First-principles data

At the PBE level, hexagonal YCo$_3$Zn$_2$ (No. 191) shows a unit cell volume (Z = 1) of 89.10 Å³.